{"formula": "cubic Ba₂ZnMoO₆", "sg": "No. 225", "xc": "DFT (r2SCAN)", "electronic contribution to the dielectric constant": 4.93, "ionic contribution to the dielectric constant": 33.6, "real part of the refractive index": 2.22, "refractive index anisotropy (Δn)": 0.000, "sub-gap reflectivity R": 0.143, "electronic polarizability [Å³ per formula unit]": 18.1}
{"formula": "TiO₂(101) (I4₁/amd) deposited on rhombohedral GeSb₂Te₄(0001)", "xc": "r²SCAN+rVV10", "ideal work of separation (W_sep) [J/m^2]": 0.263, "minimum atom–atom distance between film and substrate [Å]": 3.09, "interface dipole potential [eV]": 0.325}